| Crystal | Space group | Functional | Remark | Result |
|---|---|---|---|---|
| pyrite-type palladium dinitride | - | r2SCAN | - | 11 component of the elastic stiffness tensor in Voigt notation 133 GPa; 12 component of the elastic stiffness tensor in Voigt notation 34.9 GPa; 44 component of the elastic stiffness tensor in Voigt notation 36.7 GPa |
| triclinic Cl1 Ho1 O5 Te2 | P-1, no. 2 | r2SCAN+rVV10 | - | 24 component of the elastic stiffness tensor in Voigt notation 1.1 GPa; 25 component of the elastic stiffness tensor in Voigt notation 0.6 GPa; 26 component of the elastic stiffness tensor in Voigt notation 19.3 GPa; 34 component of the elastic stiffness tensor in Voigt notation 1.6 GPa; 35 component of the elastic stiffness tensor in Voigt notation 3.1 GPa; 36 component of the elastic stiffness tensor in Voigt notation 1.6 GPa |
| HfZrSe6 | Pm | r2SCAN+rVV10 | - | 44 component of the elastic stiffness tensor in Voigt notation 18.6 GPa; 55 component of the elastic stiffness tensor in Voigt notation 9.2 GPa; 66 component of the elastic stiffness tensor in Voigt notation 28.3 GPa; 15 component of the elastic stiffness tensor in Voigt notation -0.4 GPa; 25 component of the elastic stiffness tensor in Voigt notation 0.2 GPa; 35 component of the elastic stiffness tensor in Voigt notation 1.0 GPa |
| triclinic C<sub>10</sub>H<sub>8</sub>N<sub>2</sub>Se | P-1, no. 2 | r2SCAN+rVV10 | - | 11 component of the elastic stiffness tensor in Voigt notation 19.9 GPa; 12 component of the elastic stiffness tensor in Voigt notation 8.4 GPa; 13 component of the elastic stiffness tensor in Voigt notation 6.7 GPa; 22 component of the elastic stiffness tensor in Voigt notation 16.0 GPa; 23 component of the elastic stiffness tensor in Voigt notation 9.2 GPa; 33 component of the elastic stiffness tensor in Voigt notation 33.3 GPa |
| monoclinic Ga3 Rh4 Zr2 | C2/m, no. 12 | r2SCAN | elastically unstable | 46 component of the elastic stiffness tensor in Voigt notation 4.1 GPa |
| post-perovskite sodium trifluorozincate | - | r2SCAN | - | 44 component of the elastic stiffness tensor in Voigt notation 23.1 GPa; 55 component of the elastic stiffness tensor in Voigt notation 22.4 GPa; 66 component of the elastic stiffness tensor in Voigt notation 34.9 GPa |
| tetragonal Ni5 Pd1 Sb1 Te2 | I4mm, no. 107 | r2SCAN | - | 11 component of the elastic stiffness tensor in Voigt notation 168 GPa; 12 component of the elastic stiffness tensor in Voigt notation 60.1 GPa; 13 component of the elastic stiffness tensor in Voigt notation 95.8 GPa; 33 component of the elastic stiffness tensor in Voigt notation 152 GPa; 44 component of the elastic stiffness tensor in Voigt notation 37.0 GPa; 66 component of the elastic stiffness tensor in Voigt notation 25.2 GPa |
| orthorhombic La3 Rh2 Si4 Zn2 | Immm, no. 71 | r2SCAN | - | 44 component of the elastic stiffness tensor in Voigt notation 75.1 GPa; 55 component of the elastic stiffness tensor in Voigt notation 82.5 GPa; 66 component of the elastic stiffness tensor in Voigt notation 87.4 GPa |